First-principles data

r2SCAN run on AuF4 in Fdd2 finished: vibrational entropy at 50 K = 19.5 J/(mol K), vibrational entropy at 100 K = 50.0 J/(mol K), vibrational entropy at 200 K = 101.0 J/(mol K), vibrational entropy at 298 K = 140.0 J/(mol K), vibrational entropy at 600 K = 219.0 J/(mol K), vibrational entropy at 1000 K = 280.5 J/(mol K)
r²SCAN+rVV10 run on WMo3Se8 in P-6m2 finished: vibrational entropy at 50 K = 28 J/(mol K), vibrational entropy at 100 K = 101 J/(mol K), vibrational entropy at 200 K = 245 J/(mol K), vibrational entropy at 298 K = 350 J/(mol K), vibrational entropy at 600 K = 550 J/(mol K), vibrational entropy at 1000 K = 701 J/(mol K)